Simulation summary

ordered Ga<sub>0.6</sub>Al<sub>0.4</sub>P<sub>0.8</sub>Sb<sub>0.2</sub> (R3m) by DFT (LDA) (remark: doubtful: it includes the strain energy of another functional's geometry) → formation energy -0.4 eV/atom
MnBa<sub>2</sub>As<sub>2</sub> (Ibam), 300 K by r2SCAN+rVV10 → frequency below which heat is carried in 100 nm grains (50%) 44 cm-1, frequency below which heat is carried in 100 nm grains (90%) 97 cm-1
CsMnBr3 (P63/mmc) by r2SCAN+rVV10 → elastic constant C33 46.6 GPa, elastic constant C44 4.9 GPa, elastic constant C66 11.6 GPa [experiment: C33 39.3 GPa (single crystal, 298 K, ultrasonic phase comparison), C44 2.9 GPa (single crystal, 298 K, ultrasonic phase comparison)]
wollastonite (CaSiO<sub>3</sub>) (P-1), V<sub>Ca</sub> center, Wyckoff position 2i (0.03, 0.25, 0.01) by r2SCAN with HSE06 band edges → transition level above valence band (-1/-2) 2.68 eV, transition level below conduction band (-1/-2) 3.99 eV
crystalline TiW/a-HfSiO<sub>4</sub>, interfacial oxygen 2 nm⁻² by DFT-r2SCAN (remark: a learned potential made the glass) → work function of the parted electrode 4.528 eV, unrelaxed work of separation 2.296 J/m²
Zn<sub>3</sub>P<sub>2</sub>S<sub>8</sub> (P-4n2) by an optimally tuned hybrid (PBE-based) → tuned share of exact exchange at short range 32.1 %, spread of the Wannier function that it's tuned on 1.96 Å²
GaAlSe3 (Cc), on the lattice of GaAlS3 by DFT-r2SCAN → mean distance to the nearest neighbour 2.325 Å, mean distance from the Se site to its first shell of neighbours 2.365 Å
C<sub>10</sub>H<sub>6</sub>Ga<sub>2</sub>F<sub>4</sub>N<sub>4</sub> (C2/m), uniaxially strained by +3% along [001], zero transverse strain by r2SCAN+rVV10 (remark: doubtful) → electron effective mass 3.60 m_e